formula & space group & functional & result \\
\hline
intermetallic YNi4Sn & No. 65 & WC & volume of the unit cell (Z = 2) 176.7 Å³ \\
Sc3HfCu8 & R3m & LDA & volume of the unit cell (hexagonal axes, 36 atoms) 500.4 Å³; volume per atom 13.90 Å³ \\
Li14Si3B3 & No. 6 & GGA-PBE & volume of the unit cell 288.0 Å³; number of atoms in the cell 20 \\
titanium tantalum palladium germanide Ti2TaPd3Ge3 & No. 38 & r²SCAN & volume of the unit cell (Z = 2) 281.4 Å³ \\